When hexagonal silver copper oxide AgCuO₂ [P6₃/mmc, hexagonal] is calculated with r2SCAN shifted to the HSE06 gap, the n∞ is 3.03, the ε_inf is 9.20, the RI at 589 nm is 3.73, the long-wavelength Δn is 0.016, the 589 nm birefringence is 0.000 and the threshold energy for direct absorption of 1 per micrometer is 2.42 eV.
We ran r2SCAN+rVV10 shifted to the HSE06 gap on monoclinic O2 Sb1 Tl1 [C2/c, monoclinic] and found that its n∞ is 2.30, its ε_inf is 5.30, its RI at 589 nm is 2.44, its long-wavelength Δn is 0.158, its 589 nm birefringence is 0.199 and its threshold energy for direct absorption of 1 per micrometer is 3.29 eV.
In experiments on AuInTe2 (amorphous), the refractive index is 3.8 (film, at 650 nm). We ran r2SCAN+rVV10 shifted to the HSE06 gap on triclinic gold indium telluride AuInTe₂ [P1̄, triclinic] and found that its n∞ is 3.25, its ε_inf is 10.6, its RI at 589 nm is 4.07, its long-wavelength Δn is 0.360, its 589 nm birefringence is 0.585 and its threshold energy for direct absorption of 1 per micrometer is 1.24 eV.
When cubic Ge1 O8 Sr6 [Fm3̄m, cubic] is calculated with r2SCAN shifted to the HSE06 gap, the n∞ is 1.81, the ε_inf is 3.26, the RI at 589 nm is 1.84, the Abbe number is 27, the threshold energy for direct absorption of 1 per micrometer is 3.36 eV and the calculated optical absorption onset relative to Eg is 0.18 eV.
We ran r2SCAN+rVV10 shifted to the HSE06 gap on trigonal radium strontium selenide RaSr₂Se₃ [P3̄m1, trigonal] and found that its n∞ is 2.18, its ε_inf is 4.74, its RI at 589 nm is 2.29, its long-wavelength Δn is 0.011, its 589 nm birefringence is 0.017 and its Abbe number is 13.
We ran r2SCAN+rVV10 shifted to the HSE06 gap on 2Ha-TaSe₂ and found that its n∞ is 4.96, its ε_inf is 24.6, its RI at 589 nm is 2.82, its long-wavelength Δn is 1.928, its 589 nm birefringence is 0.538 and its threshold energy for direct absorption of 1 per micrometer is 0.52 eV.
As measured, CaYAlO4 (I4/mmm) has a refractive index of 1.9077 (at 589 nm, middle principal value). When CaYAlO4 [I4mm] is calculated with r2SCAN shifted to the HSE06 gap, the n∞ is 1.89, the ε_inf is 3.57, the RI at 589 nm is 1.92, the long-wavelength Δn is 0.036, the 589 nm birefringence is 0.036 and the Abbe number is 50.
We ran r2SCAN+rVV10 shifted to the HSE06 gap on C12H12ClNO2S3 [P-1] and found that its n∞ is 1.95, its ε_inf is 3.81, its RI at 589 nm is 2.14, its long-wavelength Δn is 0.719, its 589 nm birefringence is 1.078 and its threshold energy for direct absorption of 1 per micrometer is 2.71 eV.